First-principles data

NaMn(SCN)3·3H2O [P-3] | r²SCAN+rVV10 | rms displacement along one axis at 298 K (S) 0.160 Å
Br6 K4 Mn1 [R-3c, no. 167] | r²SCAN+U+rVV10 | rms displacement along one axis at 298 K (K) 0.170 Å | rms displacement along one axis at 298 K (Mn) 0.131 Å | rms displacement along one axis at 298 K (Br) 0.149 Å
Heusler Cu2TiIn [Fm-3m, no. 225] | r2SCAN | rms displacement along one axis at 298 K (Cu) 0.101 Å | rms displacement along one axis at 298 K (Ti) 0.077 Å | rms displacement along one axis at 298 K (In) 0.083 Å
La1 O6 Y3 [Ia-3, no. 206] | r2SCAN | rms displacement along one axis at 298 K (La) 0.073 Å | rms displacement along one axis at 298 K (Y) 0.065 Å | rms displacement along one axis at 298 K (O) 0.080 Å
Li1 Na3 O5 W1 [P-1, no. 2] | r2SCAN | rms displacement along one axis at 298 K (Na) 0.102 Å | rms displacement along one axis at 298 K (Li) 0.117 Å | rms displacement along one axis at 298 K (W) 0.069 Å | rms displacement along one axis at 298 K (O) 0.084 Å
As2 O9 Zr2 [Cmce, no. 64] | r2SCAN | rms displacement along one axis at 298 K (Zr) 0.063 Å | rms displacement along one axis at 298 K (As) 0.062 Å | rms displacement along one axis at 298 K (O) 0.106 Å
C1 Fe3 Zn1 [R-3m, no. 166] | r2SCAN | rms displacement along one axis at 298 K (Fe) 0.070 Å | rms displacement along one axis at 298 K (Zn) 0.081 Å | rms displacement along one axis at 298 K (C) 0.063 Å
Al1 Ga1 Mg1 O4 [P4122, no. 91] | r2SCAN | rms displacement along one axis at 298 K (Mg) 0.063 Å | rms displacement along one axis at 298 K (Ga) 0.055 Å | rms displacement along one axis at 298 K (Al) 0.057 Å | rms displacement along one axis at 298 K (O) 0.062 Å
CeScSi-type GdTiGe | r2SCAN | rms displacement along one axis at 298 K (Gd) 0.076 Å | rms displacement along one axis at 298 K (Ti) 0.081 Å | rms displacement along one axis at 298 K (Ge) 0.076 Å
Fe1 Li3 Na2 O4 [Pnnm, no. 58] | r²SCAN+U | rms displacement along one axis at 298 K (Na) 0.121 Å | rms displacement along one axis at 298 K (Li) 0.105 Å | rms displacement along one axis at 298 K (Fe) 0.073 Å | rms displacement along one axis at 298 K (O) 0.092 Å
KFe(HPO3)2 [P63mc] | r²SCAN+U | rms displacement along one axis at 298 K (K) 0.139 Å | rms displacement along one axis at 298 K (Fe) 0.087 Å | rms displacement along one axis at 298 K (H) 0.162 Å | rms displacement along one axis at 298 K (P) 0.083 Å | rms displacement along one axis at 298 K (O) 0.131 Å
Ag1 As1 Ge2 Se6 [C2/c, no. 15] | r²SCAN+rVV10 | rms displacement along one axis at 298 K (Ag) 0.210 Å | rms displacement along one axis at 298 K (Ge) 0.116 Å | rms displacement along one axis at 298 K (As) 0.136 Å | rms displacement along one axis at 298 K (Se) 0.135 Å